{"compound": "GaSbS", "space_group": "Cmc2_1", "method": "r2SCAN+rVV10", "size of the Sb NMR quadrupolar coupling C_Q [MHz]": 150, "highest NQR transition frequency for Sb [MHz]": 42.2, "V_zz(S) [×10²¹ V/m²]": -7.03, "η_Q(S)": 0.68, "size of the S NMR quadrupolar coupling C_Q [MHz]": 11.8, "highest NQR transition frequency for S [MHz]": 6.33}